First-principles data

HSE06+D3 gives K2MgSn in P6_3/mmc a unit cell volume (Z = 2) of 266.4 Å³.

rVV10 predicts that Si6H22N2O6P2 in P21/c has a unit cell volume (Z = 2) of 917.1 Å³.

DFT-r2SCAN predicts that Cs2H6NaTl in Fm-3m has a unit cell volume (Z = 4) of 708.4 Å³.

DFT-r2SCAN predicts that BaNpO8P2 in C2/c has a unit cell volume (Z = 4) of 631.7 Å³.

DFT-PBEsol predicts that AlGaZnO4 in Imma has a unit cell volume of 278.4 Å³ and a number of atoms in the cell of 28.

HISS gives ordered Mg2Ta0.5Nb0.5N3 in C2 a unit cell volume of 290.4 Å³ and a number of atoms in the cell of 24.

DFT-r2SCAN predicts that Ag3Cs2F12Zr in C2 has a unit cell volume (Z = 2) of 704.2 Å³.

DFT-r2SCAN gives ReAgF6 in R-3 (remark: doubtful) a unit cell volume (hexagonal axes, Z = 3) of 354.7 Å³.

r2SCAN+rVV10 gives RbTl2InCl6 in R-3 a unit cell volume (hexagonal axes, 30 atoms) of 937.2 Å³ and a volume per atom of 31.24 Å³.

DFT-r2SCAN predicts that NSnSr in P4/nmm has a unit cell volume of 126.9 Å³ and a number of atoms in the cell of 6.

DFT-PBEsol predicts that TiVWCo in Imm2 has a unit cell volume of 107.0 Å³, a number of atoms in the cell of 8 and a volume per atom of 13.37 Å³.

DFT-HSE06 predicts that AsN3Zn2 in Cmc2_1 has a unit cell volume of 276.5 Å³ and a number of formula units Z of 4.